Computed values

At the r2SCAN+rVV10 level, the 151Eu Mössbauer spectrum of monoclinic EuI2 shows a δ(Eu) relative to EuF3 of -14.0 mm/s, a Eu Mössbauer quadrupole coupling constant e²qQ of -4.52 mm/s, a Eu-site Vzz of -3.60 ×10²¹ V/m² and an asymmetry parameter of the electric field gradient at Eu of 0.35.